First-principles data

Bi2ZnB2O7 in Pba2 was studied in AM05, where its unit cell volume (48 atoms) equals 584.6 Å³. Within r2SCAN meta-GGA, KLi2Ga2Ge2 in R-3m is found to have a unit cell volume (hexagonal axes) of 431.6 Å³ and a number of formula units Z of 3. ZrTa3Al2 in Fmm2 was studied in SevenNet-0 (machine-learned potential), where its unit cell volume (Z = 4) equals 432.5 Å³ and its volume per atom equals 18.02 Å³. Hf2Nb in P-3m1 was studied in DFT (PBE), where its unit cell volume equals 127.6 Å³ and its number of formula units Z equals 2.